Formula & Symmetry & Theory & Result \\
\hline
C14 Co$_3$Mo$_2$Si & - & PBEsol & modulus of rigidity (Hill average) 159.3 GPa; Hill-averaged Young's modulus 404.1 GPa; elastic stiffness constant C$_{11}$ 516.9 GPa; elastic stiffness constant C$_{12}$ 161.0 GPa; elastic stiffness constant C$_{13}$ 179.2 GPa; elastic stiffness constant C$_{33}$ 546.0 GPa \\
tetragonal AgI$_4$Mn & I$\bar{4}$ & r2SCAN+U+rVV10 & Ag-4d N(E$_F$) per eV per Ag atom 0.41; Mn-3d N(E$_F$) per eV per Mn atom 0.15; I-5p N(E$_F$) per eV per I atom 0.87 \\